First-principles data

DFT-PBEsol gives Cu2Al2Te3S [C2] a conduction-band effective mass of 0.16 m0.

DFT-r2SCAN predicts that Ba3P3N7 [P2/c] has a conduction-band effective mass of 2.60 m0.

r2SCAN+rVV10 predicts that ordered ZnTe0.75Se0.25 [P-43m] has a conduction-band effective mass of 0.15 m0.

DFT-r2SCAN gives Sr2YVO6 [C2/m] a conduction-band effective mass of 1.20 m0.

mTASK gives a two-dimensional (2D) nanosheet of Ge2Bi2Se5 (strained -0.5% along both in-plane axes) a conduction-band effective mass of 0.15 m0.

DFT-r2SCAN predicts that KTe2O6 [C2/m] has a conduction-band effective mass of 1.20 m0.

r2SCAN+rVV10 gives CsTl2ClF2 [P2_1/m] a conduction-band effective mass of 0.95 m0.

TASK gives BeCdSi2As4 [I-4] (remark: doubtful) a conduction-band effective mass of 0.34 m0.

r2SCAN+rVV10 gives C15H11BrO2S [P-1] a conduction-band effective mass of 7.20 m0.

r2SCAN+U gives NaUI4Cl2 [C2] a conduction-band effective mass of 17.00 m0.

DFT-r2SCAN predicts that AgBiPdF6 [P4_2nm] has a conduction-band effective mass of 17.00 m0.

r2SCAN+rVV10 gives C6H2O2F4 [P2_1/c] a conduction-band effective mass of 0.61 m0.

r2SCAN+rVV10 predicts that NH4Mg(HSO4)(SO4)·2H2O [P-1] has a conduction-band effective mass of 0.53 m0.

r2SCAN+rVV10 predicts that Sb2Se3 [P2_1/c] has a conduction-band effective mass of 0.50 m0. Experimentally, Sb2Se3 (Pnma) has an electron mass of 2.2 m_e.

DFT-PBEsol gives ScAuO2 [P63/mmc] (-0.5% biaxial strain in the (0001) plane) a conduction-band effective mass of 0.61 m0.

r2SCAN+rVV10 gives Ca(ClO4)2·4H2O [P-1] a conduction-band effective mass of 0.59 m0.

r2SCAN+U gives orthorhombic WO2 [Pnma] a conduction-band effective mass of 2.70 m0.

DFT-r2SCAN predicts that CaTeO4 [Pbcn] has a conduction-band effective mass of 0.58 m0.

DFT-r2SCAN gives NaCaLuH6 [P-6] a conduction-band effective mass of 1.10 m0.

r2SCAN+rVV10 predicts that RbKTcCl6 [P-31c] has a conduction-band effective mass of 28.00 m0.

SCAN predicts that KSnAs [P6_3mc] (-2% (10-10) biaxial strain) has a conduction-band effective mass of 0.11 m0.

r2SCAN+rVV10 predicts that C15H14O2 [P-1] has a conduction-band effective mass of 4.40 m0.

DFT-PBEsol predicts that MgLa2GeO6 [R-3] has a conduction-band effective mass of 2.24 m0.

WC gives ordered AlAs0.5Sb0.5 [P-4m2] a conduction-band effective mass of 0.12 m0.

DFT (LDA) gives Al5Ga3N8 [C222] a conduction-band effective mass of 0.33 m0.

r2SCAN+U gives Ca3Fe2Mo2O12 [P1] a conduction-band effective mass of 2.30 m0.

DFT-r2SCAN gives Sr4As2ClBr [P-1] a conduction-band effective mass of 0.40 m0.

DFT (LDA) gives ZrS2 [R-3m] a conduction-band effective mass of 0.42 m0.

r2SCAN+D3(BJ) predicts that C2H8IN [C2/m] has a conduction-band effective mass of 0.80 m0.

DFT-PBEsol gives palmierite-type Sr3V2O8 a conduction-band effective mass of 1.99 m0.

DFT-r2SCAN predicts that Au2HgSiS3Te [Cm] (remark: doubtful) has a conduction-band effective mass of 0.48 m0.

r2SCAN+D4 gives CH7N7O4 [Pc] (+2.4% (001) biaxial strain) (remark: doubtful) a conduction-band effective mass of 8.07 m0.